According to DFT-r2SCAN, YHf3N5 [Cm] has a magnetic moment of 0.00 μB per formula unit.